- hexagonal Ni6GaSn (space group P-6m2): r²SCAN D(E_F) 0.59 per eV per atom
- LaCu4Si2 (space group Cmmm): r²SCAN D(E_F) 0.29 per eV per atom
- ErAl2Ge2 (space group P-3m1): r²SCAN D(E_F) 0.27 per eV per atom
- La2Pd2Pb (space group P4/mbm): r²SCAN D(E_F) 0.52 per eV per atom
- inverse Heusler Mn2NiGe: r²SCAN D(E_F) 0.52 per eV per atom
- monoclinic Sr2Mg2Ga (space group C2/c): r²SCAN D(E_F) 0.57 per eV per atom
- orthorhombic NbCrB (space group Pnma): r²SCAN D(E_F) 0.40 per eV per atom
- cubic RhPdZnIn (space group F-43m): r²SCAN D(E_F) 0.53 per eV per atom
- V3W4Mo4 (space group C2/m): r²SCAN D(E_F) 0.44 per eV per atom
- monoclinic Ba3Au8Bi3 (space group C2/m): r2SCAN+rVV10 D(E_F) 0.34 per eV per atom
- cubic Ba2ScRhO6 (space group Fm-3m): r²SCAN D(E_F) 0.32 per eV per atom
- hexagonal La2Ni3Ga (space group P63/mmc): r²SCAN D(E_F) 0.80 per eV per atom
- Sc6Mg2Co (space group Amm2): r²SCAN D(E_F) 0.86 per eV per atom
- YMnNi4 (space group F-43m): r²SCAN D(E_F) 0.82 per eV per atom
- orthorhombic Y5RuPt2 (space group Pbam): r²SCAN D(E_F) 0.58 per eV per atom
- ScCuIn5 (space group P4/mmm): r²SCAN D(E_F) 0.38 per eV per atom
- orthorhombic TiNiRhAu (space group Pmmm): r²SCAN D(E_F) 0.15 per eV per atom
- orthorhombic La2Ga2Ge (space group Cmcm): r²SCAN D(E_F) 0.39 per eV per atom
- tetragonal VCuSn4 (space group P4/mcc): r²SCAN D(E_F) 0.52 per eV per atom
- tetragonal La2Pd3GaSn4 (space group P-4m2): r²SCAN D(E_F) 0.38 per eV per atom
- hexagonal Mg2Ni3Sn (space group P63/mmc): r²SCAN D(E_F) 0.44 per eV per atom
- orthorhombic Zr3SiN (space group Cmcm): r²SCAN D(E_F) 0.43 per eV per atom
- rhombohedral La4Y3MgTe8 (space group R-3m): r2SCAN+rVV10 D(E_F) 0.63 per eV per atom
- monoclinic Ni3FeSe8 (space group C2/m): r2SCAN+rVV10 D(E_F) 0.43 per eV per atom
- orthorhombic Cu2AuZn3 (space group Cmmm): r²SCAN D(E_F) 0.25 per eV per atom
- ScMn6Si6 (space group P6/mmm): r²SCAN D(E_F) 0.21 per eV per atom
- monoclinic Cu8Al2Si (space group C2/m): r²SCAN D(E_F) 0.25 per eV per atom
- triclinic Pd4Cu2Zn (space group P1): r²SCAN D(E_F) 0.37 per eV per atom
- rhombohedral Ti6WIn (space group R-3m): r²SCAN D(E_F) 0.83 per eV per atom
- CoIr3 (space group Pmm2): r²SCAN D(E_F) 0.78 per eV per atom
- rhombohedral Sc4Pd2AuZn (space group R-3m): r²SCAN D(E_F) 0.63 per eV per atom
- Zr3TiGa2 (space group Cmmm): r²SCAN D(E_F) 0.63 per eV per atom